DFT results

LaIn2 (space group Fd-3m, no. 227) by r²SCAN => reflectance (λ = 450 nm) 54 %, reflectance (λ = 550 nm) 58 %, reflectance (λ = 633 nm) 61 %, reflectance (λ = 650 nm) 60 %
Zr2Ti5Co2Rh (space group P4/mbm) by r²SCAN => reflectance (λ = 450 nm) 54 %, reflectance (λ = 550 nm) 57 %, reflectance (λ = 633 nm) 57 %, reflectance (λ = 650 nm) 58 %